Simulation summary

NiAs-type BaO [P63/mmc] / r²SCAN+rVV10 / conventional cell volume: 83.32 Å³ / number of formula units Z: 2
Ni₄Ag₃In₃ [#10] / DFT-r2SCAN / volume of the conventional unit cell (Z = 1): 167.1 Å³
Sc₂CdSi₂ [#127] / WC / unit cell volume: 179.9 Å³ / number of formula units Z: 2 / volume per atom: 17.99 Å³
PtSi₂ [#58] / r²SCAN+rVV10 / unit-cell volume (Z = 2): 95.14 Å³ / volume per atom: 15.86 Å³
La₄Ir₄Ge₃ [#15] / DFT-r2SCAN / volume of the conventional unit cell (Z = 4): 956.6 Å³
MgCdZnSe₃ [#44] / DFT (LDA) / cell volume: 301.5 Å³ / number of formula units Z: 2
Cs2MnF5 [I4mm] / r²SCAN+U / cell volume (16 atoms): 357.8 Å³
Sn4Si3C [P3m1] / PET-OMAD-S (machine-learned potential) / conventional cell volume (8 atoms): 191.8 Å³
half-Heusler MgPdSb [F-43m] / DFT (LDA) / unit-cell volume (12 atoms): 239.0 Å³
CsRbMg₂Bi₂ [#99] / DFT-PBEsol / volume of the unit cell: 218.5 Å³ / number of formula units Z: 1
NiNO₂F₆ [#65] / rev-vdW-DF2 / conventional cell volume (20 atoms): 234.5 Å³
Ga₄P₃As [#8] / DFT-PBE / unit-cell volume: 344.8 Å³ / number of formula units Z: 2
Na6Si2O7 [P-1] / DFT-r2SCAN / volume of the conventional unit cell (30 atoms): 369.3 Å³ / volume per atom: 12.31 Å³
Sr3Ga2N4 [Pnna] / DFT-r2SCAN / cell volume (Z = 4): 581.4 Å³
Ta₅Mo [#2] / DFT-r2SCAN / unit cell volume: 105.6 Å³ / number of atoms in the cell: 6
Ca₆SiGeO₂ [#225] / BEEF-vdW / conventional cell volume: 856.2 Å³ / number of formula units Z: 4
ZnAgCu [#156] / DFT (LDA) / cell volume V (3 atoms): 40.54 Å³
Ir₂NiSi₆ [#164] / PET-OMat-S (machine-learned potential) / unit cell volume: 134.1 Å³ / number of atoms in the cell: 9
MnNi [#38] / MEAM (force field) / unit cell volume: 46.92 Å³ / number of formula units Z: 2
Ti₄Pd₂₀AgAu₁₁In₄ [#10] / DFT-r2SCAN / cell volume: 1285 Å³ / number of atoms in the cell: 80
KHSe₃ [#2] / DFT-PBEsol / volume of the unit cell: 254.8 Å³ / number of formula units Z: 2
Ta3NbV2C6 [P3m1] / HISS / unit cell volume: 122.0 Å³ / number of formula units Z: 1
LaSe₅ [#63] / rev-vdW-DF2 / unit cell volume (Z = 4): 686.7 Å³ / volume per atom: 28.61 Å³
CuAuIn₄ [#123] / DFT-r2SCAN / unit cell volume (6 atoms): 133.4 Å³ / volume per atom: 22.23 Å³